crystal & space group & case & functional & lowest zone-center optical phonon frequency (negative if imaginary) [1/cm] \\
\hline
Co-Cu-Al compound Co$_{3}$CuAl$_{2}$ & P4mm & -1.5% biaxial strain parallel to (001) & GGA-PBEsol & 138.6 \\
RbMg$_{4}$Sb$_{3}$ (rubidium magnesium antimonide) & P4/mmm & at 8 GPa & LC-ωPBE+SOC & 74.26 \\